DFT results

At the TM level, Ti2CoPt2CuAl2 (P-4m2, No. 115) (remark: not the ground state) shows a magnetic moment per formula unit of 2.03 μB.
At the HSE06+D3 level, β-Mo2N shows a net moment of 0.00 μB/formula unit.
At the r2SCAN level, YNi4Si (Cmmm, No. 65) shows a magnetic moment of 0.00 μB/formula unit.
At the r²SCAN0 level, Cd3BeTe4 (P-43m, No. 215) shows a magnetic moment of 0.00 μB per formula unit.
According to r2SCAN, LiTi3Pt2O (Fd-3m, No. 227) has a net moment per formula unit of 0.00 μB.
According to HSE06+D3, Y2NiBi2 (R3m, No. 160) has a total magnetic moment of 0.00 μB/formula unit.
At the r²SCAN+rVV10 level, Ag2PdCl4 (Cmce, No. 64) shows a magnetic moment per formula unit of 0.00 μB.
At the r2SCAN level, RhSi2P2 (C2/c, No. 15) shows a total spin moment per formula unit of 0.00 μB.
According to r²SCAN+rVV10, CaH2P2O7 (C2/c, No. 15) has a net magnetic moment of 0.00 μB per formula unit.
According to r2SCAN, K8Tl3MgTaO3F12 (I4mm, No. 107) has a net magnetic moment of 0.00 μB per formula unit.
At the r2SCAN level, NdPt3B (P4mm, No. 99) (remark: 4f moments left out) shows a magnetic moment per formula unit of 0.00 μB.
According to r2SCAN, SrRh2O4 (P21/m, No. 11) has a total spin moment per formula unit of 0.00 μB.
At the r²SCAN+rVV10 level, Sr3Ca6Sn2GeS12 (Pmm2, No. 25) shows a M_tot per f.u. of 0.00 μ_B.
According to r²SCAN+rVV10, TlCu2TeCl8 (P-1) has a magnetic moment per formula unit of 1.00 μB.
At the r2SCAN level, AgCd8Zn3Te12 (P1, No. 1) shows a total magnetic moment of 0.00 μB/formula unit.
At the PBEsol level, Ni3Cu (R-3m, No. 166) shows a magnetic moment of 1.52 μB/formula unit.
According to revTPSS, MnCoPd6 (P4/mmm, No. 123) has a magnetic moment of 7.72 μB/formula unit.
According to r²SCAN+U, Mn8Sb16O33 (Pm, No. 6) has a magnetic moment of 0.00 μB/formula unit.
At the r2SCAN level, Pr2Ru2Al2C (C2/m, No. 12) (remark: another spin order may be lower) shows a magnetic moment per formula unit of 4.42 μB.
At the r²SCAN+rVV10 level, LiCaBi (F-43m, No. 216) shows a net magnetic moment of 0.00 μB/formula unit.
At the r2SCAN level, Cr47C48As (P-62m, No. 189) shows a total magnetic moment of 0.00 μB/formula unit.
According to HSE06, Zn2GaAsN4 (I-4, No. 82) has a magnetic moment of 0.00 μB/formula unit.
At the r²SCAN+rVV10 level, CdMnBr4 (R-3m) (remark: the magnetic order is undecided) shows a magnetic moment of 0.00 μB per formula unit.
According to r2SCAN, MnRh3 (Pmmn) has a total spin moment of 0.00 μB/formula unit.
At the r²SCAN+rVV10 level, CuAlTeSe (Cc, No. 9) shows a M_tot per f.u. of 0.00 μ_B.
According to PBEsol+U, Mn2CO (P-6m2, No. 187) (remark: another spin order may be lower) has a magnetic moment per formula unit of 8.0 μB.
According to r²SCAN+rVV10, RbAu (Cmcm, No. 63) has a net moment of 0.00 μB/formula unit.
At the r²SCAN+rVV10 level, MnAl2Te4 (I-42m) shows a magnetic moment of 0.00 μB per formula unit.
At the r2SCAN level, NbMo3Fe4Si3P (Pm, No. 6) shows a net moment of 0.31 μB/formula unit.
At the BEEF-vdW level, CsNbWO6 (P41, No. 76) shows a total magnetic moment of 0.00 μB/formula unit.
At the PBEsol level, Fe2CoNi (I4/mmm, No. 139) shows a total magnetic moment per formula unit of 7.25 μB.
According to r2SCAN, EuCl2F (C2/c, No. 15) has a net moment of 6.0 μB/formula unit.